First-principles data

Crystal  Space group  Case  Functional  Remark  Formation enthalpy [eV per atom]
Sc6Sb5As  C2/m, #12  -  r²SCAN  -  -1.18
malayaite (CaSnSiO5)  -  -  optB86b-vdW  -  -2.67
BaLaMg2Ni  P4/mmm  -  r²SCAN  -  -0.12
ordered AuCd0.5Zn1.5Al0.5Ga0.5S4  P1, #1  -  TM  doubtful: it includes the strain energy of another functional's geometry  -0.58
Ti3SnO8  Immm, #71  -  r²SCAN  -  -2.92
Ca3MnAsF5  P6_3mc, #186  -  r²SCAN+U  -  -3.31
Sc2ZrO5  Cmc21  -  r²SCAN  -  -3.80
Ti3CoS6  R3, #146  55% unlike-species pairs, R3 ordering  GGA-PBEsol  -  -1.19
cubic PbVO3  Pm-3m  -  r²SCAN+U  -  -1.99
LiPdAg6  Fm-3m, #225  -  r²SCAN  -  -0.10
MnCo5Ni4  Pmmm, #47  -  GGA-PBEsol  doubtful  0.02
DyNiSb  F-43m, #216  -  LAK  -  -0.87